First-principles data

tetragonal CsSi (I4_1/acd) was studied in diffusion Monte Carlo on cohesion (with LDA's fixed nodes), where its cohesive energy by diffusion Monte Carlo equals 2.81 eV per atom.

Within diffusion Monte Carlo on cohesion (with LDA's fixed nodes), triclinic NaB3S5 (P1) is found to have a cohesive energy by diffusion Monte Carlo of 4.46 eV per atom.

Experiment gives Y2O3 (Ia-3) a cohesive energy of 7.257 eV per atom (heats of formation). monoclinic Y2O3 (C2/m) was studied in diffusion Monte Carlo on cohesion (with LDA's fixed nodes), where its cohesive energy by diffusion Monte Carlo equals 7.29 eV per atom.

Ba2Zr3S8 (C2/m) was studied in diffusion Monte Carlo on cohesion (with LDA's fixed nodes), where its cohesive energy by diffusion Monte Carlo equals 5.53 eV per atom.